DFT results

| Formula | Space group | Method | Result |
|---|---|---|---|
| LaZnSn | No. 187 | r2SCAN meta-GGA | free-carrier plasma energy without interband screening 3.39 eV; lowest principal unscreened plasma frequency 2.92 eV; position of the lowest plasmon resonance 0.70 eV; interband absorption edge 0.85 eV; spectral width of the transmission window above the plasmon 0.16 eV; solar absorptivity of the opaque material 53 % |
| Pt9Ga2Sn | No. 123 | r2SCAN meta-GGA | free-carrier plasma energy without interband screening 2.70 eV; lowest principal unscreened plasma frequency 1.99 eV; position of the lowest plasmon resonance 21.31 eV; solar absorptivity of the opaque material 40 %; visible transmittance T_vis at a film thickness of 10 nm 9 %; hyperbolic spectral bandwidth Δ(ħω) 0.00 eV |
| Pt2CuZn5 | No. 139 | r2SCAN meta-GGA | free-carrier plasma energy without interband screening 7.87 eV; lowest principal unscreened plasma frequency 7.25 eV; position of the lowest plasmon resonance 12.56 eV; Q_LSP (−ε′/ε″) at 633 nm 1.8; solar absorptivity of the opaque material 25 %; visible transmittance T_vis at a film thickness of 10 nm 38 % |
| La2PdCu3 | No. 69 | r2SCAN meta-GGA | free-carrier plasma energy without interband screening 4.28 eV; lowest principal unscreened plasma frequency 3.67 eV; position of the lowest plasmon resonance 11.23 eV; Q_LSP (−ε′/ε″) at 633 nm 0.57; solar absorptivity of the opaque material 38 %; visible transmittance T_vis at a film thickness of 10 nm 39 % |
| LaNi2Ga2 | No. 129 | r2SCAN meta-GGA | free-carrier plasma energy without interband screening 4.13 eV; lowest principal unscreened plasma frequency 2.73 eV; position of the lowest plasmon resonance 13.39 eV; Q_LSP (−ε′/ε″) at 633 nm 0.44; solar absorptivity of the opaque material 37 %; visible transmittance T_vis at a film thickness of 10 nm 31 % |
| Zr5Zn4Ga | No. 123 | r2SCAN meta-GGA | free-carrier plasma energy without interband screening 2.89 eV; lowest principal unscreened plasma frequency 2.18 eV; position of the lowest plasmon resonance 15.27 eV; solar absorptivity of the opaque material 45 %; visible transmittance T_vis at a film thickness of 10 nm 17 %; hyperbolic spectral bandwidth Δ(ħω) 0.00 eV |
| Hf2Ta2Pd | No. 139 | r2SCAN meta-GGA | free-carrier plasma energy without interband screening 4.87 eV; lowest principal unscreened plasma frequency 3.70 eV; position of the lowest plasmon resonance 19.80 eV; Q_LSP (−ε′/ε″) at 633 nm 0.00; solar absorptivity of the opaque material 38 %; visible transmittance T_vis at a film thickness of 10 nm 20 % |
| Ca3Ni2Si3 | No. 63 | r2SCAN meta-GGA | free-carrier plasma energy without interband screening 3.70 eV; lowest principal unscreened plasma frequency 2.36 eV; position of the lowest plasmon resonance 14.24 eV; Q_LSP (−ε′/ε″) at 633 nm 0.06; solar absorptivity of the opaque material 45 %; visible transmittance T_vis at a film thickness of 10 nm 38 % |
| BaInAl | No. 62 | r2SCAN meta-GGA | free-carrier plasma energy without interband screening 1.91 eV; lowest principal unscreened plasma frequency 1.49 eV; position of the lowest plasmon resonance 10.76 eV; solar absorptivity of the opaque material 43 %; visible transmittance T_vis at a film thickness of 10 nm 16 %; hyperbolic spectral bandwidth Δ(ħω) 0.00 eV |
| BaZn4Ga2 | Cmmm | r2SCAN meta-GGA | free-carrier plasma energy without interband screening 5.86 eV; lowest principal unscreened plasma frequency 5.52 eV; position of the lowest plasmon resonance 11.50 eV; Q_LSP (−ε′/ε″) at 633 nm 0.05; solar absorptivity of the opaque material 34 %; visible transmittance T_vis at a film thickness of 10 nm 15 % |
| BaSrSn2Sb | Imm2 | r2SCAN+rVV10 | free-carrier plasma energy without interband screening 2.56 eV; lowest principal unscreened plasma frequency 2.43 eV; position of the lowest plasmon resonance 11.06 eV; solar absorptivity of the opaque material 60 %; visible transmittance T_vis at a film thickness of 10 nm 36 %; hyperbolic spectral bandwidth Δ(ħω) 0.04 eV |
| YMg10Ag2 | Fmmm | r2SCAN meta-GGA | free-carrier plasma energy without interband screening 4.83 eV; lowest principal unscreened plasma frequency 4.53 eV; position of the lowest plasmon resonance 10.41 eV; Q_LSP (−ε′/ε″) at 633 nm 0.62; solar absorptivity of the opaque material 25 %; visible transmittance T_vis at a film thickness of 10 nm 20 % |
| La2Rh2Ga | Immm | r2SCAN meta-GGA | free-carrier plasma energy without interband screening 3.73 eV; lowest principal unscreened plasma frequency 2.93 eV; position of the lowest plasmon resonance 12.00 eV; solar absorptivity of the opaque material 44 %; visible transmittance T_vis at a film thickness of 10 nm 28 %; hyperbolic spectral bandwidth Δ(ħω) 0.00 eV |
| SrSc2In3 | P4/mmm | r2SCAN meta-GGA | free-carrier plasma energy without interband screening 3.33 eV; lowest principal unscreened plasma frequency 2.13 eV; position of the lowest plasmon resonance 11.78 eV; Q_LSP (−ε′/ε″) at 633 nm 0.09; solar absorptivity of the opaque material 42 %; visible transmittance T_vis at a film thickness of 10 nm 25 % |
| CaPt5 | No. 191 | r2SCAN meta-GGA | free-carrier plasma energy without interband screening 5.13 eV; lowest principal unscreened plasma frequency 4.77 eV; position of the lowest plasmon resonance 21.22 eV; Q_LSP (−ε′/ε″) at 633 nm 0.57; solar absorptivity of the opaque material 30 %; visible transmittance T_vis at a film thickness of 10 nm 23 % |
| Mg2AgGa2 | No. 12 | r2SCAN meta-GGA | free-carrier plasma energy without interband screening 6.52 eV; lowest principal unscreened plasma frequency 5.76 eV; position of the lowest plasmon resonance 12.32 eV; Q_LSP (−ε′/ε″) at 633 nm 0.19; solar absorptivity of the opaque material 28 %; visible transmittance T_vis at a film thickness of 10 nm 15 % |
| YNiB4 | I4/mmm | r2SCAN meta-GGA | free-carrier plasma energy without interband screening 2.75 eV; position of the lowest plasmon resonance 19.44 eV; solar absorptivity of the opaque material 49 %; visible transmittance T_vis at a film thickness of 10 nm 31 %; hyperbolic spectral bandwidth Δ(ħω) 0.00 eV; avg. Im ε_inter for λ from 800 to 2500 nm 29 |
| Y3RhPt2InGe2 | No. 38 | r2SCAN meta-GGA | free-carrier plasma energy without interband screening 3.68 eV; lowest principal unscreened plasma frequency 2.33 eV; position of the lowest plasmon resonance 14.97 eV; solar absorptivity of the opaque material 50 %; visible transmittance T_vis at a film thickness of 10 nm 25 %; hyperbolic spectral bandwidth Δ(ħω) 0.00 eV |
| Fe3Ge2 | No. 187 | r2SCAN meta-GGA | free-carrier plasma energy without interband screening 4.51 eV; lowest principal unscreened plasma frequency 3.65 eV; position of the lowest plasmon resonance 18.86 eV; Q_LSP (−ε′/ε″) at 633 nm 0.04; solar absorptivity of the opaque material 43 %; visible transmittance T_vis at a film thickness of 10 nm 24 % |
| YScRuIn | No. 99 | r2SCAN meta-GGA | free-carrier plasma energy without interband screening 4.22 eV; lowest principal unscreened plasma frequency 3.88 eV; position of the lowest plasmon resonance 12.41 eV; Q_LSP (−ε′/ε″) at 633 nm 0.02; solar absorptivity of the opaque material 46 %; visible transmittance T_vis at a film thickness of 10 nm 27 % |
| Y2Ta2C3 | No. 12 | r2SCAN meta-GGA | free-carrier plasma energy without interband screening 3.37 eV; lowest principal unscreened plasma frequency 2.64 eV; position of the lowest plasmon resonance 16.52 eV; solar absorptivity of the opaque material 54 %; visible transmittance T_vis at a film thickness of 10 nm 32 %; hyperbolic spectral bandwidth Δ(ħω) 0.00 eV |
| LaAu2Ga3 | No. 12 | r2SCAN meta-GGA | free-carrier plasma energy without interband screening 3.95 eV; lowest principal unscreened plasma frequency 3.12 eV; position of the lowest plasmon resonance 12.99 eV; Q_LSP (−ε′/ε″) at 633 nm 0.24; solar absorptivity of the opaque material 38 %; visible transmittance T_vis at a film thickness of 10 nm 24 % |
| YSn | No. 63 | r2SCAN meta-GGA | free-carrier plasma energy without interband screening 3.64 eV; lowest principal unscreened plasma frequency 2.21 eV; position of the lowest plasmon resonance 13.69 eV; solar absorptivity of the opaque material 52 %; visible transmittance T_vis at a film thickness of 10 nm 30 %; hyperbolic spectral bandwidth Δ(ħω) 0.00 eV |
| Ba2Au2Bi | Immm | r2SCAN+rVV10 | free-carrier plasma energy without interband screening 3.79 eV; lowest principal unscreened plasma frequency 2.12 eV; position of the lowest plasmon resonance 8.07 eV; solar absorptivity of the opaque material 51 %; visible transmittance T_vis at a film thickness of 10 nm 28 %; hyperbolic spectral bandwidth Δ(ħω) 0.07 eV |